{"compound": "Sc2InAl2N5", "space_group": "C2/m", "method": "DFT-PBE", "remark": "doubtful: it includes the strain energy of another functional's geometry", "energy measured from that of the Imm2 ordering with an unlike-pair fraction of 37% [meV atom⁻¹]": 0.223}